{"formula": "Mn2WF7", "sg": "C2/m", "xc": "r²SCAN+U", "unit cell volume [Å³]": 313.0, "number of formula units Z": 2, "volume per atom [Å³]": 15.65}
{"formula": "MnPtPdNi", "sg": "Pmmm, no. 47", "xc": "PET-OMat-S (machine-learned potential)", "unit-cell volume (4 atoms) [Å³]": 55.51}
{"formula": "Ag2ScCl7", "sg": "P-1", "xc": "r²SCAN+rVV10", "unit cell volume (Z = 2) [Å³]": 484.2}
{"formula": "Rb2CuNbTe4", "sg": "Fddd, no. 70", "xc": "r²SCAN+rVV10", "unit cell volume [Å³]": 2302, "number of formula units Z": 8, "volume per atom [Å³]": 35.97}
{"formula": "PdTl6", "sg": "P4/mmm, no. 123", "xc": "HSE12s+SOC", "unit cell volume [Å³]": 192.7, "number of atoms in the cell": 7}
{"formula": "Mn3GaC", "sg": "Pm-3m", "xc": "r2SCAN", "cell volume V (5 atoms) [Å³]": 62.95}
{"formula": "BaMgIn2", "sg": "Fm-3m", "xc": "PBEsol", "volume of the conventional unit cell (Z = 4) [Å³]": 458.5, "volume per atom [Å³]": 28.66}
{"formula": "Rh2SnSi", "sg": "Pmmn, no. 59", "xc": "r2SCAN", "unit-cell volume [Å³]": 131.6, "number of atoms in the cell": 8}
{"formula": "MnZn", "sg": "P4/mmm, no. 123", "xc": "vdW-DF-cx", "conventional cell volume (2 atoms) [Å³]": 25.71}
{"formula": "Ge2Sb2S5", "sg": "Cm, no. 8", "xc": "PBE", "unit cell volume (Z = 2) [Å³]": 449.7, "volume per atom [Å³]": 24.98}
{"formula": "RbMnF5", "sg": "Immm, no. 71", "xc": "r²SCAN+U", "unit cell volume (Z = 2) [Å³]": 213.4, "volume per atom [Å³]": 15.24}
{"formula": "ZnTe", "sg": "F-43m, no. 216", "xc": "PBE+D3", "volume of the unit cell [Å³]": 230.8, "number of atoms in the cell": 8}
{"formula": "Li2YSiN3", "sg": "C2/m, no. 12", "xc": "r2SCAN", "unit cell volume (28 atoms) [Å³]": 339.1}
{"formula": "Ba2AgAuAs2", "sg": "P-6m2, no. 187", "xc": "LDA", "cell volume [Å³]": 155.0, "number of formula units Z": 1, "volume per atom [Å³]": 25.83}
{"formula": "Fe6NiSn", "sg": "R-3m, no. 166", "xc": "r2SCAN", "volume of the conventional unit cell (hexagonal axes, Z = 3) [Å³]": 306.7, "volume per atom [Å³]": 12.78}
{"formula": "CoS", "sg": "Pa-3", "xc": "r2SCAN", "conventional cell volume (16 atoms) [Å³]": 268.0}
{"formula": "Nb5Bi4", "sg": "I4/m, no. 87", "xc": "r2SCAN", "volume of the unit cell (18 atoms) [Å³]": 412.9, "volume per atom [Å³]": 22.94}
{"formula": "Ba2AlTaSe6", "sg": "P4/mmm, no. 123", "xc": "PET-OMat-S (machine-learned potential)", "cell volume V (Z = 1) [Å³]": 268.9, "volume per atom [Å³]": 26.89}
{"formula": "AlNbO4", "sg": "Cmmm, no. 65", "xc": "PET-OMat-S (machine-learned potential)", "conventional cell volume (Z = 2) [Å³]": 128.6}
{"formula": "Ge15Si", "sg": "F-43m, no. 216", "xc": "r2SCAN", "volume of the conventional unit cell [Å³]": 1448, "number of atoms in the cell": 64, "volume per atom [Å³]": 22.63}
{"formula": "W6AlSiC4", "sg": "P-6m2, no. 187", "xc": "PBE", "cell volume [Å³]": 148.2, "number of formula units Z": 1, "volume per atom [Å³]": 12.35}
{"formula": "C8H4Sb2", "sg": "P21/c", "xc": "rVV10", "unit-cell volume (28 atoms) [Å³]": 456.8, "volume per atom [Å³]": 16.32}
{"formula": "NaV3O6", "sg": "P-1, no. 2", "xc": "r²SCAN+U", "volume of the unit cell [Å³]": 219.6, "number of atoms in the cell": 20, "volume per atom [Å³]": 10.98}
{"formula": "AlGa3N4", "sg": "P-43m, no. 215", "xc": "PBEsol", "unit cell volume [Å³]": 89.17, "number of formula units Z": 1, "volume per atom [Å³]": 11.15}
{"formula": "Ta2Se5", "sg": "C2/m", "xc": "r2SCAN", "conventional cell volume (Z = 2) [Å³]": 481.5}
{"formula": "ZnCdAs2P2", "sg": "P1, no. 1", "xc": "PBEsol", "unit-cell volume (6 atoms) [Å³]": 126.7, "volume per atom [Å³]": 21.11}
{"formula": "K2PbMnV2O8", "sg": "P-3m1, no. 164", "xc": "r2SCAN", "volume of the conventional unit cell [Å³]": 200.2, "number of atoms in the cell": 14}
{"formula": "SbOF", "sg": "P21", "xc": "rVV10", "cell volume V [Å³]": 97.32, "number of atoms in the cell": 6}
{"formula": "Sc2InSb", "sg": "R-3m, no. 166", "xc": "r²SCAN+rVV10", "volume of the conventional unit cell (hexagonal axes, Z = 3) [Å³]": 303.8}
{"formula": "Ti3In", "sg": "P4/mmm, no. 123", "xc": "LDA", "cell volume [Å³]": 68.49, "number of formula units Z": 1}
{"formula": "Na2PbGeCl6", "sg": "R3, no. 146", "xc": "MACE-MPA-0 (machine-learned potential)", "volume of the unit cell (hexagonal axes) [Å³]": 876.9, "number of formula units Z": 3, "volume per atom [Å³]": 29.23}
{"formula": "YbIn2S4", "sg": "Cccm", "xc": "r2SCAN", "unit cell volume (28 atoms) [Å³]": 668.6}